K4(O2)6Cl [Im-3]; DFT-r2SCAN; E_above_hull: 51 meV/atom; crystal binding energy relative to isolated atoms: 3.00 eV/atom; calculated density: 2.18 g/cm^3
RbCuGaF6 [C2]; r2SCAN+U; E_above_hull: 34 meV/atom; calculated density: 3.80 g/cm^3
C24H24FeN6O2Se2 [P-1]; r2SCAN+rVV10; E_above_hull: 230 meV/atom; crystal binding energy relative to isolated atoms: 4.91 eV/atom; calculated density: 1.75 g/cm^3
MnH2Cl4 [C2/m]; r2SCAN+U+rVV10; E_above_hull: 24 meV/atom; calculated density: 2.39 g/cm^3
Bi2O3 [Pbcn]; DFT-r2SCAN; E_above_hull: 6 meV/atom; crystal binding energy relative to isolated atoms: 3.89 eV/atom; calculated density: 8.78 g/cm^3; spin-orbit-corrected formation energy per atom: -1.109 eV/atom [experiment: Bi2O3 (P21/c): cohesive energy 1735.6 kJ/mol (298.15 K, enthalpy of atomisation at 298 K); Bi2O3 (bismite, P21/c): density 9 g/cm³; Bi2O3 (monoclinic, P21/c): formation enthalpy -574 kJ/mol (298 K)]
AgPu4O12 [P-1]; r2SCAN+U; E_above_hull: 125 meV/atom; calculated density: 7.62 g/cm^3
Pa2N3F [C2/m]; DFT-r2SCAN; E_above_hull: 0.0 meV/atom; crystal binding energy relative to isolated atoms: 7.16 eV/atom; calculated density: 10.63 g/cm^3; spin-orbit-corrected formation energy per atom: -2.513 eV/atom
C16H16S8 [P21/c]; r2SCAN+rVV10; E_above_hull: 331 meV/atom; crystal binding energy relative to isolated atoms: 4.43 eV/atom; calculated density: 1.50 g/cm^3
TaWSe4 [Pm]; r2SCAN+rVV10; E_above_hull: 12 meV/atom; crystal binding energy relative to isolated atoms: 5.35 eV/atom; calculated density: 8.84 g/cm^3; spin-orbit-corrected formation energy per atom: -0.754 eV/atom [experiment: W0.50Ta0.50Se2 (alloy, CdCl2 type, R-3m): density 8.999 g/cm³ (powder, X-ray density)]
SrZrV2O8 [C2/m]; DFT-r2SCAN; E_above_hull: 4 meV/atom; crystal binding energy relative to isolated atoms: 6.35 eV/atom; calculated density: 3.66 g/cm^3
SrIrF6 [P-1]; DFT-r2SCAN; E_above_hull: 0.0 meV/atom; crystal binding energy relative to isolated atoms: 4.46 eV/atom; calculated density: 6.34 g/cm^3; spin-orbit-corrected formation energy per atom: -2.709 eV/atom
beta-Se2Br2; r2SCAN+rVV10; E_above_hull: 10 meV/atom; crystal binding energy relative to isolated atoms: 2.18 eV/atom; calculated density: 4.18 g/cm^3
Rb2AgAlAs2 [Ibam]; r2SCAN+rVV10; E_above_hull: 27 meV/atom; crystal binding energy relative to isolated atoms: 3.00 eV/atom; calculated density: 4.75 g/cm^3
Ag2ZnF4 [Pbam]; DFT-r2SCAN; E_above_hull: 0.0 meV/atom; crystal binding energy relative to isolated atoms: 3.31 eV/atom; calculated density: 6.46 g/cm^3
Tl3PrS3 [P21/m]; r2SCAN+rVV10 (remark: 4f levels left out); E_above_hull: 3 meV/atom; calculated density: 6.66 g/cm^3; spin-orbit-corrected formation energy per atom: -1.083 eV/atom
Na3AsOS3 [Cmc21]; DFT-r2SCAN; E_above_hull: 11 meV/atom; crystal binding energy relative to isolated atoms: 3.40 eV/atom; calculated density: 2.50 g/cm^3
AcAlOsO6 [P312]; DFT-r2SCAN; E_above_hull: 20 meV/atom; crystal binding energy relative to isolated atoms: 6.08 eV/atom; calculated density: 7.47 g/cm^3; spin-orbit-corrected formation energy per atom: -2.494 eV/atom
PbIn2I6 [R3]; r2SCAN+rVV10; E_above_hull: 46 meV/atom; crystal binding energy relative to isolated atoms: 2.49 eV/atom; calculated density: 5.42 g/cm^3; spin-orbit-corrected formation energy per atom: -0.553 eV/atom
LiBeH3 [P-1]; DFT-r2SCAN; E_above_hull: 1 meV/atom; crystal binding energy relative to isolated atoms: 2.75 eV/atom; calculated density: 0.78 g/cm^3
RbBaPO4 [Pnma]; DFT-r2SCAN; E_above_hull: 0.0 meV/atom; crystal binding energy relative to isolated atoms: 5.39 eV/atom; calculated density: 4.66 g/cm^3
Ca7MnN6 [Pbcn]; DFT-r2SCAN; E_above_hull: 48 meV/atom; crystal binding energy relative to isolated atoms: 4.29 eV/atom; calculated density: 3.22 g/cm^3
MgV2Co3Sb3 [Cc]; DFT-r2SCAN; E_above_hull: 0.0 meV/atom; crystal binding energy relative to isolated atoms: 3.94 eV/atom; calculated density: 7.52 g/cm^3; spin-orbit-corrected formation energy per atom: -0.284 eV/atom
RbIrTeO6 [P312]; DFT-r2SCAN; E_above_hull: 19 meV/atom; crystal binding energy relative to isolated atoms: 4.18 eV/atom; calculated density: 5.53 g/cm^3; spin-orbit-corrected formation energy per atom: -1.161 eV/atom
C16H20N8O8Zn [P-1]; r2SCAN+rVV10; E_above_hull: 180 meV/atom; crystal binding energy relative to isolated atoms: 4.80 eV/atom; calculated density: 1.75 g/cm^3